Computed values

With PBEsol, we obtain for ScLaO$_{3}$ in #161 a unit cell volume (hexagonal axes) of 395.8 Å³ and a number of atoms in the cell of 30. With r²SCANh, we obtain for BC8 carbon a unit cell volume of 88.48 Å³ and a number of atoms in the cell of 16. Calculations on NaAgCl$_{2}$ in #123 with PBEsol yield a unit cell volume (4 atoms) of 83.10 Å³ and a volume per atom of 20.77 Å³. With r²SCAN+rVV10, we obtain for SrY$_{2}$S$_{4}$ in #62 a unit cell volume of 680.7 Å³, a number of atoms in the cell of 28 and a volume per atom of 24.31 Å³. Calculations on Hf$_{2}$ZrZnP in #36 with PET-OMAD-S (machine-learned potential) yield a unit cell volume (20 atoms) of 378.5 Å³. With rVV10, we obtain for Ta3TeI7 in P63mc a unit cell volume of 721.8 Å³, a number of atoms in the cell of 22 and a volume per atom of 32.81 Å³. With rVV10, we obtain for H$_{2}$InI$_{5}$ in #1 a unit cell volume of 278.2 Å³ and a number of formula units Z of 1. Calculations on Sr2MnGeO6 in Fm-3m with r²SCAN yield a unit cell volume of 439.6 Å³ and a number of atoms in the cell of 40. With PBE, we obtain for Li$_{2}$InAlSe$_{4}$ in #82 a unit cell volume (16 atoms) of 407.5 Å³ and a volume per atom of 25.47 Å³. Calculations on Ca$_{3}$CuSn$_{2}$ in #123 with r²SCAN+SOC yield a unit cell volume of 155.6 Å³, a number of formula units Z of 1 and a volume per atom of 25.93 Å³. Calculations on CdI2-type zirconium(IV) telluride with r²SCAN+D4 yield a unit cell volume (3 atoms) of 94.59 Å³. Calculations on Mg$_{2}$Hf(CN$_{2}$)N$_{2}$ in #164 with r²SCAN yield a unit cell volume of 87.36 Å³ and a number of atoms in the cell of 8.